Computed values

formula & space group & functional & calculated bandgap energy [eV] \\
\hline
Mn₃RhTe₈ & R3̄m & DFT-HSE06 & 0.00 \\
Sc₄Mg₃Ag₂ & C2/m & DFT-r2SCAN & 0.00 \\
C₂₂H₁₆N₂O₂ & P1̄ & DFT-HSE06 & 1.81 \\
KVCl₅ & Imm2 & DFT-HSE06 & 2.71 \\